First-principles data

crystal; symmetry; case; theory; remark; result
Rb2USe2Br2; No. 139; -; r2SCAN+rVV10; -; net magnetic moment 0.00 μB/atom
FeNi6Ga; No. 123; -; r²SCAN; -; volume 11.0 Å³/atom
BeCdSn2As4; I-4; (001) surface, ending in half a plane of CdSn over 2 As, from the bulk band edges; HSE06; -; surface electron affinity 3.57 eV
Hf3CoCu2Al3; No. 189; -; r²SCAN; metallic, and in good metals electrons carry most of the heat; "bulk over shear modulus 1.86; longitudinal sound speed 5.20 km/s; transverse sound speed 2.91 km/s; mean sound speed 3.24 km/s; Debye temperature 385 K; minimum lattice thermal conductivity 0.98 W/(m K)"
ordered In0.25Ga0.75S(0001); No. 194; -; r2SCAN+rVV10; -; surface energy 0.13 J/m2
EuAuP; No. 194; -; r²SCAN; -; "absorption of a small sphere in water (400 to 700 nm) 12 μm²/μm³; absorption of a small sphere in water (700 to 1350 nm) 5.5 μm²/μm³"
Sc3Al5; Cmcm; -; r²SCAN; -; "electrons per atom (filled shells, Sc 3d) 2.0; band centre from the Fermi level (filled shells, Sc 3d) -1.54 eV; electrons per atom (filled shells, Al 3p) 2.3; band centre from the Fermi level (filled shells, Al 3p) -2.87 eV"
GaAl2Te3; No. 12; -; HSE06 with spin–orbit coupling; -; undoped conductivity over relaxation time (900 K) 7.2e-05 ×10¹⁸ per Ω m s
GdSbTe3; R3m; 155Gd Mössbauer spectrum; r2SCAN+rVV10; -; "isomer shift against a source in SmPd3 (Gd) 0.49 mm/s; quadrupole coupling (Gd) -0.02 mm/s; field gradient Vzz (Gd) -0.04 ×10²¹ V/m²; field gradient's asymmetry (Gd) 0.39"
Ag3VSSe3; R3m; -; r²SCAN; -; "lattice constant a 8.497 Å; lattice constant c 10.91 Å"
C12H22Br2; C2/c; -; r2SCAN+rVV10; -; "elastic constant (C44) 6.3 GPa; elastic constant (C55) 8.3 GPa; elastic constant (C66) 5.7 GPa; elastic constant (C15) 0.5 GPa; elastic constant (C25) -0.7 GPa; elastic constant (C35) 0.5 GPa"
Ca(N2H4)2(BH4)2; No. 12; -; r2SCAN+rVV10; without LO-TO splitting; highest zone-center phonon frequency 3477 cm-1
Ba8RhPd3; C222; -; r²SCAN; -; "nearest neighbours (Ba–Rh) 3.06 Å; nearest neighbours (Ba–Pd) 3.16 Å"
HgNpCl3; No. 2; Mössbauer signal from 237Np nuclei; r2SCAN+rVV10; -; isomer shift against NpAl2 (Np) 28 mm/s
InGa3O6; Cm; -; r²SCAN; -; "Frohlich mass (hole) 3.5 m_e; Frohlich mass (electron) 0.25 m_e"
Cs2NiAtO6; C2/m; -; r2SCAN+U; -; hole mass (normal to the ab plane) 8.7 m_e
CsSmCdTe3; No. 63; temp. 300 K; r2SCAN+rVV10; -; "median free path (heat carriers) 15 nm; median speed (heat carriers) 1.3 km/s; median lifetime (heat carriers) 12 ps"
Zr8Pt3Ag; P4/mmm; -; r²SCAN; -; "interband ε2 (3 eV) 14; interband ε2 (5 eV) 13"
monoclinic hafnium(IV) oxide; No. 14; scandium–magnesium complex (Sc_Hf–Mg_Hf); HSE06; "the host may rearrange around Mg_Hf–Sc_Hf(+1); another spin is within 0.1 eV"; net spin moment (charge +1) 2 μB
MnRuNiGa(110); No. 216; 6.2 Å thick film; HSE06; -; net magnetic moment 1.16 μB/atom
CaBi2TiO6; R3; -; GW (G0W0 from HSE06); -; "onset of strong absorption (10 per μm) 4.283 eV; reflectance at 589 nm 16.65 %; refractive index at 589 nm 2.379; extinction coefficient at 589 nm 0.000; refractive index at 193 nm 2.472; extinction coefficient at 193 nm 1.506"
Y3Si5 on InP(001); -; -; r²SCAN; -; interface energy -0.08 J/m²
NbZnAl; No. 74; -; r²SCAN; -; "permittivity at 633 nm (ε1) 5.9; permittivity at 633 nm (ε2) 22"
Ba4Nb2O9; P-62m; (11-20) surface; r²SCAN; -; surface energy 0.73 J/m2
Tl3Bi2ScS6; No. 12; -; r2SCAN+rVV10; -; "electrons per atom (filled shells, Tl 6s) 1.9; band centre from the valence band top (filled shells, Tl 6s) -4.59 eV; electrons per atom (filled shells, Tl 6p) 1.0; electrons per atom (filled shells, Bi 6s) 2.0; band centre from the valence band top (filled shells, Bi 6s) -10.19 eV; electrons per atom (filled shells, Bi 6p) 2.1"
YScGaN3; No. 156; -; LDA; -; hole mass (harmonic mean over directions) 0.646 m_e
CaSbAs; Cmcm; -; r2SCAN+rVV10; -; formation energy -0.80 eV/atom
CdInAsS; No. 160; copper-on-cadmium substitution, 1-in-7 replacement; r²SCAN; -; "lattice constant a 4.197 Å; lattice constant c 20.71 Å; mean distance from the doped site to its 4 nearest neighbours 2.373 Å; change in volume per atom -2.588 %"
Pd2CuZn6; P6/mmm; -; r²SCAN; -; "permittivity at 633 nm (ε1) -10; permittivity at 633 nm (ε2) 11"
Cs2EuCl5; No. 62; -; r2SCAN+rVV10; -; "nearest neighbours (Eu–Cl) 2.63 Å; nearest neighbours (Cs–Cl) 3.43 Å"
WMo2Te6; No. 187; -; r2SCAN with spin–orbit coupling; -; conduction spin splitting 46 meV
AlSiTe; No. 166; -; r2SCAN with spin–orbit coupling; The undoped crystal's own electrons and holes change the coefficient by 10 μV/K or more up to 10¹⁸ per cm³ at 900 K, and the second set's often at heavier doping and lower temperature too. Those values hang on the gap, and on giving electrons and holes the same relaxation time. r2SCAN usually makes a gap too narrow. HSE06 gives these bands a gap of 1.44 eV; "undoped Seebeck coefficient with scattering by density of states (600 K) 846 μV/K; undoped Seebeck coefficient with scattering by density of states (900 K) 565 μV/K"